Simulation summary

[WC] Eu2H3I (space group P-3m1): total spin moment per formula unit = 14.00 μB